Q: What does r²SCAN give for PrNi$_{9}$Si$_{2}$ (I4$_{1}$/amd)?
A: The field gradient Vzz (Si) is 2.64 ×10²¹ V/m² and the field gradient's asymmetry (Si) is 0.06.

Task: estimate the r2SCAN shifted to the HSE06 gap result for PrTmS$_{3}$ (P2$_{1}$/m) (remark: 4f levels left out).
Answer: theoretical onset above band gap 0.87 eV, onset of direct absorption at 10 per μm 3.44 eV, direct absorption at 589 nm 0.55 per μm and efficiency of an ideal solar cell 0.5 μm thick by direct absorption 11.8 %

Q: What does r²SCAN give for Cu2S (P43212) (at 300 K)?
A: The frequency below which heat is carried (50%) is 41 cm-1 and the frequency below which heat is carried (90%) is 101 cm-1.

Q: What does HSE06 give for Ga$_{3}$NSb$_{2}$ (I-4m2) (keeping the In$_{3}$NSb$_{2}$ lattice)?
A: The lowest optical phonon at the zone centre (negative if imaginary) is -201.2 cm⁻¹.

Q: What does r²SCAN give for tetragonal Nb$_{4}$N$_{3}$?
A: The mean linear thermal expansion (100 K) is 3.6 ppm/K, the mean linear thermal expansion (200 K) is 5.8 ppm/K, the mean linear thermal expansion (300 K) is 7.0 ppm/K, the mean linear thermal expansion (400 K) is 7.6 ppm/K, the mean linear thermal expansion (500 K) is 7.9 ppm/K and the mean linear thermal expansion (700 K) is 8.3 ppm/K.

Task: estimate the r2SCAN+rVV10 result for RbNa2LaCl6 (R3).
Answer: quadrupole coupling size (La) 13.0 MHz and highest NQR line (La) 2.79 MHz

Task: estimate the r²SCAN result for CaAgAuZn$_{2}$ (Imm2).
Answer: mean Bader charge (Ca) 1.44 e, mean Bader charge (Ag) -0.33 e, mean Bader charge (Au) -1.11 e and mean Bader charge (Zn) 0.00 e

Task: estimate the PBEsol result for BaZn2Si (P63/mmc).
Answer: density of states within about 0.2 eV of the Fermi level 0.542 states/eV per atom